First-principles data

Formula & Functional & Remark & Result \\
\hline
SnO (001)/AlInAs$_2$ (001) [zincblende (100)] stack & r2SCAN+rVV10 & - & work of separation (WoS) 0.27 J m⁻²; closest atomic contact across the interface 3.37 Å; interface dipole potential -0.49 eV \\
Pt (100)/RbI (100) stack & r2SCAN+rVV10 & this method failed a lab check: work of separation & work of separation (WoS) 0.776 J m⁻² \\
Mo$_2$C (111) with a Sr (111) overlayer & r2SCAN+rVV10 & - & interfacial cleavage energy 2.14 J m⁻²; equilibrium contact angle 0 degrees; metal–substrate distance 1.92 Å \\
YCo$_5$ (10$\bar{1}$0)/Ru (10$\bar{1}$1) stack & r2SCAN+rVV10 & - & work of separation (WoS) 4.80 J m⁻²; closest atomic contact across the interface 2.25 Å; contact potential difference Φ(YCo$_5$) − Φ(Ru) -0.158 eV \\
Pd$_2$B (101)/SnO (001) stack & r2SCAN+rVV10 & this method failed a lab check: work of separation & work of separation (WoS) 1.44 J m⁻² \\
TiAl (001)/ScSe (100) stack & r2SCAN+rVV10 & - & work of separation (WoS) 2.80 J m⁻²; closest atomic contact across the interface 2.77 Å; contact potential difference Φ(TiAl) − Φ(ScSe) 1.61 eV \\
Nb$_5$Ge$_3$ (110)/Ca$_2$Al$_2$O$_5$ (010) stack & r2SCAN+rVV10 & this method failed a lab check: work of separation & work of separation (WoS) 2.25 J m⁻² \\
In (110)/LaMg$_3$ (100) stack & r2SCAN+rVV10 & - & work of separation (WoS) 1.73 J m⁻²; closest atomic contact across the interface 2.81 Å; contact potential difference Φ(In) − Φ(LaMg$_3$) 0.991 eV \\
ZnSb (010)/BiSe$_2$ (100) stack & r2SCAN+rVV10 & - & work of separation (WoS) 0.62 J m⁻²; closest atomic contact across the interface 2.35 Å; interface dipole potential -0.89 eV \\
Sn (110)/AlPO$_4$ (0001) stack & r2SCAN+rVV10 & this method failed a lab check: work of separation & work of separation (WoS) 0.694 J m⁻² \\
K$_2$O (110)/MgWO$_4$ (010) stack & r2SCAN+rVV10 & - & work of separation (WoS) 0.869 J m⁻²; closest atomic contact across the interface 1.97 Å; interface dipole potential -1.95 eV \\
SrO (100)/trigonal La$_2$O$_3$ (01$\bar{1}$1) stack & r2SCAN+rVV10 & - & work of separation (WoS) 0.88 J m⁻²; closest atomic contact across the interface 2.37 Å; interface dipole potential -0.70 eV \\
Fd-3m Ca2Nb2O7(110) on P42/nmc ZrO2(100) & r2SCAN+rVV10 & - & work of separation (WoS) 1.50 J m⁻²; closest atomic contact across the interface 1.95 Å; interface dipole potential 0.256 eV \\
BaO (100)/FeAs$_2$ (010) stack, fit 2 & r2SCAN+rVV10 & - & work of separation (WoS) 0.514 J m⁻²; closest atomic contact across the interface 3.50 Å; interface dipole potential -1.81 eV \\
Bi$_2$SiO$_5$ (100)/InGa$_3$N$_4$ (010) [wurtzite (11-20)] stack & r2SCAN+rVV10 & - & work of separation (WoS) 2.47 J m⁻²; closest atomic contact across the interface 1.89 Å \\
PdSi (101)/Cu (111) stack, fit 2 & r2SCAN+rVV10 & - & work of separation (WoS) 2.84 J m⁻²; closest atomic contact across the interface 2.39 Å; contact potential difference Φ(PdSi) − Φ(Cu) -0.106 eV \\
TiH$_2$ (101)/NbTe$_4$ (110) stack, fit 3 & r2SCAN+rVV10 & - & work of separation (WoS) 0.774 J m⁻²; closest atomic contact across the interface 2.42 Å; contact potential difference Φ(TiH$_2$) − Φ(NbTe$_4$) 0.108 eV \\
BiGaO$_3$ (001)/MgSiN$_2$ (010) stack & r2SCAN+rVV10 & - & work of separation (WoS) 2.59 J m⁻²; closest atomic contact across the interface 1.67 Å; interface dipole potential 0.436 eV \\
Ni$_3$P (100)/BiOCl (001) stack & r2SCAN+rVV10 & this method failed a lab check: work of separation & work of separation (WoS) 0.667 J m⁻² \\
HgCdO$_2$ (100)/PbF$_2$ (111) stack & r2SCAN+rVV10 & - & work of separation (WoS) 0.765 J m⁻²; closest atomic contact across the interface 2.33 Å; interface dipole potential 0.182 eV \\
HfSiS (001)/AlInP$_2$ (001) [zincblende (100)] stack & r2SCAN+rVV10 & this method failed a lab check: work of separation & work of separation (WoS) 0.362 J m⁻² \\
Cu (111)/Ba$_3$V$_2$O$_8$ (0001) stack & r2SCAN+rVV10 & this method failed a lab check: work of separation & work of separation (WoS) 0.407 J m⁻² \\
TmTl (100)/GeSb$_2$Te$_4$ (0001) stack, fit 2 & r2SCAN+rVV10 & this method failed a lab check: work of separation & work of separation (WoS) 2.59 J m⁻² \\
Mg (0001)/Zn$_2$SiO$_4$ (11$\bar{2}$0) stack & r2SCAN+rVV10 & this method failed a lab check: work of separation & work of separation (WoS) 1.82 J m⁻² \\
BaNiF$_6$ (11$\bar{2}$0)/rhombohedral Al$_2$O$_3$ (0001) stack & r2SCAN+rVV10 & - & work of separation (WoS) 1.07 J m⁻²; closest atomic contact across the interface 1.72 Å; interface dipole potential 0.615 eV \\
AuZn (110)/CuAlSe$_2$ (110) stack & r2SCAN+rVV10 & this method failed a lab check: work of separation & work of separation (WoS) 1.01 J m⁻² \\
WC (10$\bar{1}$0)/Ba$_3$In$_2$O$_6$ (001) stack & r2SCAN+rVV10 & this method failed a lab check: work of separation & work of separation (WoS) 0.713 J m⁻² \\
I41/amd Sn(101) on I-4 InPS4(100) & r2SCAN+rVV10 & this method failed a lab check: work of separation & work of separation (WoS) 0.63 J m⁻² \\
Fm-3m BaF2(111) on Fm-3m PbSe(100), fit 4 & r2SCAN+rVV10 & - & work of separation (WoS) 0.326 J m⁻²; closest atomic contact across the interface 2.77 Å; interface dipole potential -0.291 eV \\
PtCoO$_2$ (01$\bar{1}$2) with an Ir (001) overlayer & r2SCAN+rVV10 & - & interfacial cleavage energy 3.02 J m⁻²; effective work of adhesion min(W$_{sep}$, 2γ_metal) 3.02 J m⁻²; equilibrium contact angle 99 degrees; metal–substrate distance 1.80 Å \\
Fm-3m Au(111) on R-3m MgCN2(11-20), fit 2 & r2SCAN+rVV10 & this method failed a lab check: work of separation & work of separation (WoS) 0.679 J m⁻² \\
P4/nmm BiOBr(001) on R-3m NaInS2(10-14) & r2SCAN+rVV10 & - & work of separation (WoS) 0.357 J m⁻²; closest atomic contact across the interface 2.97 Å; interface dipole potential -0.320 eV \\